With r2SCAN + spin-orbit coupling, we obtain for CsF·2H<sub>2</sub>O (Pmc2<sub>1</sub>, No. 26) a r2SCAN gap with SOC of 5.93 eV.

Calculations on CoPt2In3 (P-3m1) with DFT-r2SCAN (remark: doubtful) yield a lowest zone-center optical phonon frequency (negative if imaginary) of 40.36 cm⁻¹.